rutile MoO2 (P42/mnm) / MACE-MPA-0 (machine-learned potential) / unit cell volume (6 atoms) 73.19 Å³ / volume per atom 12.20 Å³